Calculated properties

Task: estimate the r2SCAN result for Pt₂S₇Sn₂Te in Cm (applied [001]–[010] shear of +3.6%).
Answer: lowest optical-branch frequency at the BZ center (negative for an imaginary mode) 71.07 cm^-1

Task: estimate the MACE-MPA-0 (machine-learned potential) result for Ag₂Ga₂SSeTe₂ in C2 (+0.5% equibiaxial strain in (001)).
Answer: lowest optical-branch frequency at the BZ center (negative for an imaginary mode) 25.05 cm^-1

Task: estimate the PBEsol result for Bi₂O₆W in Aea2 (at p = 6 GPa).
Answer: lowest optical-branch frequency at the BZ center (negative for an imaginary mode) -105.0 cm^-1, average ε∞ 6.767 and mean long-wavelength refractive index 2.601

Task: estimate the PBEsol result for CaCdSn3O8 in Cm.
Answer: lowest optical-branch frequency at the BZ center (negative for an imaginary mode) 103.8 cm^-1, average ε∞ 4.115 and mean long-wavelength refractive index 2.029